DFT results

compound; symmetry; system; method; remark; result
tetragonal GaAgSiS4; No. 82; Mg_Ga, optimal growth conditions for forming the defect; r2SCAN with HSE06 band edges; further charges may be stable; "formation energy with Fermi level at valence band top (charge +1) 1.68 eV; formation energy with Fermi level at valence band top (charge 0) 1.28 eV; formation energy with Fermi level at valence band top (charge -1) 1.88 eV"
ullmannite-type IrBiSe; -; F_Se, optimal growth conditions for forming the defect; r2SCAN with HSE06 band edges; further charges may be stable; "formation energy with Fermi level at valence band top (charge +1) 1.67 eV; formation energy with Fermi level at valence band top (charge 0) 2.83 eV"
orthorhombic GaLaSr2O5; No. 69; Ga_La, optimal growth conditions for forming the defect; r2SCAN with HSE06 band edges; -; "formation energy with Fermi level at valence band top (charge +2) 0.30 eV; formation energy with Fermi level at valence band top (charge 0) 1.60 eV; formation energy with Fermi level at valence band top (charge -1) 4.78 eV; formation energy with Fermi level at valence band top (charge -2) 7.42 eV"
CdZnTe2; Cm; Zn vacancy, site 2a at 0.49 0 0.49, in the growth that favours it most; r2SCAN+rVV10 with HSE06 band edges; -; "formation energy with Fermi level at valence band top (charge +2) 1.61 eV; formation energy with Fermi level at valence band top (charge +1) 1.80 eV; formation energy with Fermi level at valence band top (charge 0) 1.76 eV; formation energy with Fermi level at valence band top (charge -1) 1.97 eV; formation energy with Fermi level at valence band top (charge -2) 2.43 eV"
t-zirconium dioxide; -; As_O, optimal growth conditions for forming the defect; r2SCAN with HSE06 band edges; further charges may be stable; "formation energy with Fermi level at valence band top (charge 0) 5.97 eV; formation energy with Fermi level at valence band top (charge -1) 9.14 eV"
tetragonal double perovskite barium yttrium tantalate; -; Ti_Ta, optimal growth conditions for forming the defect; r2SCAN with HSE06 band edges; -; "formation energy with Fermi level at valence band top (charge +2) 0.18 eV; formation energy with Fermi level at valence band top (charge +1) 0.13 eV; formation energy with Fermi level at valence band top (charge 0) 1.08 eV; formation energy with Fermi level at valence band top (charge -1) 2.06 eV; formation energy with Fermi level at valence band top (charge -2) 7.05 eV"
tetragonal ZnGa2S4 (zinc thiogallate); No. 111; S_Zn, optimal growth conditions for forming the defect; r2SCAN with HSE06 band edges; further charges may be stable; "formation energy with Fermi level at valence band top (charge +4) 1.03 eV; formation energy with Fermi level at valence band top (charge +3) 0.48 eV; formation energy with Fermi level at valence band top (charge +1) 0.95 eV; formation energy with Fermi level at valence band top (charge 0) 1.84 eV; formation energy with Fermi level at valence band top (charge -1) 4.12 eV; formation energy with Fermi level at valence band top (charge -2) 6.32 eV"
monoclinic SrTeSe2; No. 6; O_Se, 2c site (-0.01, 0.25, 0.65), most favorable growth conditions for this defect; r2SCAN+rVV10 with HSE06 band edges; further charges may be stable; "formation energy with Fermi level at valence band top (charge 0) 1.17 eV; formation energy with Fermi level at valence band top (charge -2) 2.65 eV"
rock-salt lanthanum phosphide; No. 225; N_P, optimal growth conditions for forming the defect; r2SCAN+rVV10 with HSE06 band edges; -; "formation energy with Fermi level at valence band top (charge +2) 1.60 eV; formation energy with Fermi level at valence band top (charge 0) 1.07 eV"
CaMg3SiN4; I41/a; Si on Mg's site, site 16f at 0.03 0.09 0.56, in the growth that favours it most; r2SCAN with HSE06 band edges; further charges may be stable; "formation energy with Fermi level at valence band top (charge +2) -3.45 eV; formation energy with Fermi level at valence band top (charge +1) -0.25 eV; formation energy with Fermi level at valence band top (charge 0) 3.24 eV"
cubic GeSe2O6; No. 205; H_i, optimal growth conditions for forming the defect; r2SCAN with HSE06 band edges; -; "formation energy with Fermi level at valence band top (charge +1) -1.72 eV; formation energy with Fermi level at valence band top (charge 0) 1.65 eV; formation energy with Fermi level at valence band top (charge -1) 5.61 eV"
monoclinic scandia; -; Ho_Sc, 4i, frac. coords. 0.14 0 0.49, growth conditions minimizing the defect's E_form; r2SCAN with HSE06 band edges; -; formation energy with Fermi level at valence band top (charge 0) 0.27 eV
InGa3N4; P3m1; interstitial H, in the growth that favours it most; r2SCAN with HSE06 band edges; -; "formation energy with Fermi level at valence band top (charge +1) 0.04 eV; formation energy with Fermi level at valence band top (charge 0) 1.89 eV; formation energy with Fermi level at valence band top (charge -1) 4.36 eV"
monoclinic Al2GaCu3Se6; No. 5; Mg_Ga, optimal growth conditions for forming the defect; r2SCAN with HSE06 band edges; -; "formation energy with Fermi level at valence band top (charge 0) 0.88 eV; formation energy with Fermi level at valence band top (charge -1) 0.96 eV"
rhombohedral RhScF6; No. 148; Zn_Sc, optimal growth conditions for forming the defect; r2SCAN with HSE06 band edges; further charges may be stable; "formation energy with Fermi level at valence band top (charge +1) 0.24 eV; formation energy with Fermi level at valence band top (charge 0) -0.05 eV; formation energy with Fermi level at valence band top (charge -1) 1.69 eV"
orthorhombic AgPS; No. 62; H_i, optimal growth conditions for forming the defect; r2SCAN with HSE06 band edges; -; "formation energy with Fermi level at valence band top (charge +1) 1.09 eV; formation energy with Fermi level at valence band top (charge -1) 2.22 eV"
cubic YLa3O6; No. 206; F_O, optimal growth conditions for forming the defect; r2SCAN with HSE06 band edges; further charges may be stable; formation energy with Fermi level at valence band top (charge +1) -3.77 eV
orthorhombic KGaH4 (potassium gallium hydride); No. 62; H_i, at the chemical potentials of the host's decomposition phases; r2SCAN with HSE06 band edges; -; "formation energy with Fermi level at valence band top (charge +1) -2.37 eV; formation energy with Fermi level at valence band top (charge 0) 1.15 eV; formation energy with Fermi level at valence band top (charge -1) 5.68 eV"
Ruddlesden–Popper Sn2Ba3O7; -; V_Ba, at (0, 0, 0.19), Wyckoff 4e, for the growth condition that minimizes the defect's E_f; r2SCAN with HSE06 band edges; further charges may be stable; "formation energy with Fermi level at valence band top (charge +2) 3.89 eV; formation energy with Fermi level at valence band top (charge 0) 5.09 eV; formation energy with Fermi level at valence band top (charge -1) 5.14 eV; formation energy with Fermi level at valence band top (charge -2) 6.24 eV"
Cu2MgTiS4; I-42m; Pr on Cu's site, in the growth that favours it most; r2SCAN with HSE06 band edges; further charges may be stable; "formation energy with Fermi level at valence band top (charge +2) 0.87 eV; formation energy with Fermi level at valence band top (charge +1) 2.22 eV; formation energy with Fermi level at valence band top (charge 0) 3.88 eV"
tetragonal Al4C2SeS; No. 82; V_S, optimal growth conditions for forming the defect; r2SCAN with HSE06 band edges; further charges may be stable; "formation energy with Fermi level at valence band top (charge +2) -0.87 eV; formation energy with Fermi level at valence band top (charge +1) 0.60 eV; formation energy with Fermi level at valence band top (charge 0) 2.30 eV"
orthorhombic CdHg3S4; No. 31; S_Cd, optimal growth conditions for forming the defect; r2SCAN+rVV10 with HSE06 band edges; further charges may be stable; "formation energy with Fermi level at valence band top (charge +4) 0.99 eV; formation energy with Fermi level at valence band top (charge +3) 0.78 eV; formation energy with Fermi level at valence band top (charge +2) 0.64 eV; formation energy with Fermi level at valence band top (charge +1) 0.96 eV; formation energy with Fermi level at valence band top (charge 0) 1.57 eV"
Ba5Se4S; Immm; Pr on Ba's site, site 2a at 0 0 0, in the growth that favours it most; r2SCAN+rVV10 with HSE06 band edges; -; "formation energy with Fermi level at valence band top (charge +1) -2.17 eV; formation energy with Fermi level at valence band top (charge 0) 0.63 eV"
orthorhombic Na2Se3 (sodium triselenide); No. 62; As_Se, 4c site (0.38, 0.25, 0.2), most favorable growth conditions for this defect; r2SCAN with HSE06 band edges; -; "formation energy with Fermi level at valence band top (charge +1) 0.66 eV; formation energy with Fermi level at valence band top (charge 0) 0.94 eV; formation energy with Fermi level at valence band top (charge -1) 2.09 eV"
hexagonal lanthana; No. 164; Au_La, optimal growth conditions for forming the defect; r2SCAN with HSE06 band edges; further charges may be stable; "formation energy with Fermi level at valence band top (charge 0) 1.82 eV; formation energy with Fermi level at valence band top (charge -1) 4.55 eV; formation energy with Fermi level at valence band top (charge -2) 6.35 eV; formation energy with Fermi level at valence band top (charge -3) 11.12 eV"
CdSnAsP; I212121; Sn vacancy, in the growth that favours it most; r2SCAN+rVV10 with HSE06 band edges; -; "formation energy with Fermi level at valence band top (charge +2) 1.58 eV; formation energy with Fermi level at valence band top (charge +1) 1.73 eV; formation energy with Fermi level at valence band top (charge 0) 1.59 eV; formation energy with Fermi level at valence band top (charge -1) 2.93 eV"
zinc-blende beryllium selenide; No. 216; Mg_Be, optimal growth conditions for forming the defect; r2SCAN with HSE06 band edges; -; formation energy with Fermi level at valence band top (charge 0) 0.81 eV
triclinic In2O5P; No. 2; F_O, 2i, frac. coords. 0.26 0.99 0.04, growth conditions minimizing the defect's E_form; r2SCAN with HSE06 band edges; -; "formation energy with Fermi level at valence band top (charge +1) -2.31 eV; formation energy with Fermi level at valence band top (charge 0) 0.98 eV"
cubic Cu3Y3Sb4; No. 220; Sb_i, optimal growth conditions for forming the defect; r2SCAN with HSE06 band edges; -; "formation energy with Fermi level at valence band top (charge +3) 3.08 eV; formation energy with Fermi level at valence band top (charge +2) 2.92 eV; formation energy with Fermi level at valence band top (charge +1) 2.91 eV; formation energy with Fermi level at valence band top (charge 0) 3.53 eV"
olivine-type Mg2SiS4; Pnma; Al on Mg's site, site 4a at 0 0 0, in the growth that favours it most; r2SCAN with HSE06 band edges; further charges may be stable; "formation energy with Fermi level at valence band top (charge +1) -1.70 eV; formation energy with Fermi level at valence band top (charge -1) 6.17 eV"
monoclinic K3BAs2; No. 15; As_i, optimal growth conditions for forming the defect; r2SCAN+rVV10 with HSE06 band edges; further charges may be stable; "formation energy with Fermi level at valence band top (charge +2) 2.00 eV; formation energy with Fermi level at valence band top (charge +1) 1.58 eV; formation energy with Fermi level at valence band top (charge 0) 1.32 eV; formation energy with Fermi level at valence band top (charge -1) 2.75 eV"
Sr2Ge2Se5; P21/c; Sr vacancy, site 4e at 0.01 0.16 0.47, in the growth that favours it most; r2SCAN+rVV10 with HSE06 band edges; further charges may be stable; "formation energy with Fermi level at valence band top (charge +2) 2.73 eV; formation energy with Fermi level at valence band top (charge 0) 2.40 eV; formation energy with Fermi level at valence band top (charge -2) 3.29 eV"